{"compound": "MgAl2Se4", "space_group": "R-3m", "method": "r²SCAN+rVV10", "magnetization M [μ_B/atom]": 0.00}
{"compound": "tetragonal Mg6CdZnO8", "space_group": "P4/mmm", "system": "absolute temperature 600 K", "method": "DFT-r2SCAN", "cubic-to-harmonic force ratio in percent at classical thermal displacements": 19, "four-phonon scattering as a percentage of all scattering of heat-carrying phonons": 14}
{"compound": "cubic Mg3ZnO4", "space_group": "P-43m", "system": "v_Zn⁰, supercell of 32 atoms", "method": "PBEsol+D3(BJ)", "net μ_spin per cell [μB]": 2, "maximum atom-resolved spin moment [μB]": 0.215}
{"compound": "tetragonal InSn3Se4", "space_group": "P4/mmm", "system": "(110) face, film thickness 5.9 Å", "method": "HSE03", "near-Fermi-level density of states (DOS, window half-width ≈ 0.2 eV) [states/eV per atom]": 0.146}
{"compound": "ScPd8Sn2", "space_group": "Immm", "method": "DFT-r2SCAN", "V/N [Å³ per atom]": 16.8}
{"compound": "tetragonal NpSbSe", "space_group": "P4/nmm", "method": "DFT-PBEsol", "formation energy [eV per atom]": -0.71}
{"compound": "cubic BaZn", "space_group": "Pm-3m", "method": "DFT-r2SCAN", "vibrational Helmholtz free energy at 50 K [meV/atom]": 10, "vibrational Helmholtz free energy at 100 K [meV/atom]": 0.0, "vibrational Helmholtz free energy at 200 K [meV/atom]": -38, "vibrational Helmholtz free energy at 298 K [meV/atom]": -88, "vibrational Helmholtz free energy at 600 K [meV/atom]": -286, "vibrational Helmholtz free energy at 1000 K [meV/atom]": -609}
{"compound": "Pd(NO3)2", "space_group": "P21/c", "system": "Gd on Pd's site", "method": "DFT-HSE06", "remark": "4f levels left out", "(+1/0) charge transition level above the VBM [eV]": 1.99, "(+1/0) charge transition level below the CBM [eV]": 1.55, "(0/-1) charge transition level above the VBM [eV]": 2.88, "(0/-1) charge transition level below the CBM [eV]": 0.66}
{"compound": "orthorhombic HfZr2PtAuNiAl3", "space_group": "Imm2", "method": "r²SCAN+rVV10", "formation energy [eV per atom]": -0.83}
{"compound": "BeCdZnSe3", "space_group": "Imm2", "system": "-3.6% uniaxial strain along [010]", "method": "mBEEF", "strain energy per atom [meV/atom]": 9.263, "σ (uniaxial, tension positive) [GPa]": -3.283}
{"compound": "tetragonal MgHfRh2", "space_group": "P4/mmm", "method": "DFT-r2SCAN", "interband part of Im ε(ω) at a photon energy of 3 eV": 11, "interband part of Im ε(ω) at a photon energy of 5 eV": 14}
{"compound": "orthorhombic TlInMo2O8", "space_group": "Pnma", "method": "DFT-r2SCAN", "energy above the convex hull [meV/atom]": 0.0, "E_coh [eV per atom]": 5.17, "mass per unit volume [g/cc]": 5.35, "SOC-corrected formation energy [eV per atom]": -1.944}
{"compound": "triclinic C13H16BF2NO3", "space_group": "P1", "method": "r²SCAN+rVV10 shifted to the HSE06 gap", "n∞": 1.73, "electronic part of the relative permittivity (εel)": 2.99, "589 nm refractive index": 1.82, "birefringence Δn at long wavelengths": 0.349, "double refraction for 589 nm light": 0.466, "reciprocal dispersive power": 8.9}
{"compound": "monoclinic SrZnIn", "space_group": "C2/m", "method": "DFT-r2SCAN", "Sr 4d projected DOS at the Fermi level (states/eV per Sr atom)": 0.60, "Zn 3d projected DOS at the Fermi level (states/eV per Zn atom)": 0.008, "In 5s projected DOS at the Fermi level (states/eV per In atom)": 0.037, "In 5p projected DOS at the Fermi level (states/eV per In atom)": 0.64}
{"compound": "alpha-Sr2VO4", "space_group": "I4/mmm", "system": "start: r²SCAN", "method": "spin-polarised G₀W₀@r²SCAN", "energy of the lowest unoccupied d state above the CBM (G0W0 from r2SCAN) [eV]": 0.00}
{"compound": "rhombohedral magnesium selenide", "space_group": "R3m", "system": "+3% [1-100] uniaxial strain", "method": "DFT-r2SCAN", "remark": "without LO-TO splitting", "highest optical phonon frequency at Γ [cm-1]": 310}
{"compound": "Ti4Rh3Pt2", "space_group": "C2/m", "method": "DFT-r2SCAN", "mean Bader atomic volume of titanium [Å^3]": 9.4, "mean Bader atomic volume of rhodium [Å^3]": 18.6, "mean Bader atomic volume of platinum [Å^3]": 21.1}
{"compound": "hexagonal Y3FeAlS7", "space_group": "P6_3", "method": "r²SCAN and HSE06", "centre of the most intense infrared absorption band [cm-1]": 205, "integrated IR intensity (strongest peak) [km/mol]": 1553, "total integrated IR intensity [km/mol]": 6387, "highest polar longitudinal optical phonon frequency [cm-1]": 501}
{"compound": "orthorhombic CaZnSi2", "space_group": "Cmcm", "method": "DFT-r2SCAN", "interband part of Im ε(ω) at a photon energy of 3 eV": 17, "interband part of Im ε(ω) at a photon energy of 5 eV": 8.1}
{"compound": "monoclinic BiFe3O6", "space_group": "Pm", "method": "r²SCAN+U+rVV10", "magnetization M [μ_B/atom]": 0.00}
{"compound": "Y2AgAu3Al4", "space_group": "P-4m2", "method": "DFT-r2SCAN", "G [GPa]": 40.0, "Young's modulus E [GPa]": 107, "transverse contraction ratio": 0.34, "mass per unit volume [g/cc]": 8.39, "bulk modulus B [GPa]": 108, "universal anisotropic index": 0.22}
{"compound": "Cu2Ga2Te3S", "space_group": "C2", "system": "S vacancy", "method": "DFT-HSE06", "(0/-1) charge transition level above the VBM [eV]": 0.78, "(0/-1) charge transition level below the CBM [eV]": 0.70, "(-1/-2) charge transition level above the VBM [eV]": 1.03, "(-1/-2) charge transition level below the CBM [eV]": 0.45}
{"compound": "SrTiSiO5", "space_group": "C2/c", "method": "r²SCAN shifted to the HSE06 gap", "refractive index at 589 nm normal to the bc plane": 1.92, "refractive index along the b axis at 589 nm": 1.94, "refractive index for 589 nm light polarised parallel to the c-axis": 2.12}
{"compound": "orthorhombic K2ThF6", "space_group": "Immm", "method": "DFT-r2SCAN", "EFG Vzz (K) [×10²¹ V/m²]": 0.63, "(Vxx − Vyy)/Vzz at the K site": 0.51, "K quadrupolar coupling constant CQ (absolute value) [MHz]": 0.911, "highest ν_NQR(K) [MHz]": 0.475, "EFG Vzz (Th) [×10²¹ V/m²]": -25.3, "(Vxx − Vyy)/Vzz at the Th site": 0.96}